Calculated properties

According to DFT (LDA), NbMoGe2Si2 (space group F222, #22) has a volume of the unit cell (Z = 4) of 345.6 Å³.
At the DFT-r2SCAN level, Os4SeS7 (space group R3) shows a cell volume V (hexagonal axes) of 551.2 Å³, a number of formula units Z of 3 and a volume per atom of 15.31 Å³.
At the DFT-r2SCAN level, CsO2 (space group C2/m, #12) shows a unit cell volume (Z = 2) of 141.1 Å³ and a volume per atom of 23.52 Å³.
At the PET-MAD-S 1.6 (machine-learned potential) level, Ga2AlP3 (space group Imm2) shows a unit cell volume (Z = 2) of 244.1 Å³.